Simulation summary

When Ba2ZrSnO6 (space group Fm-3m, No. 225) is calculated with rigid-ion Morse (force field), the conventional cell volume is 575.8 Å³, the number of formula units Z is 4 and the volume per atom is 14.40 Å³.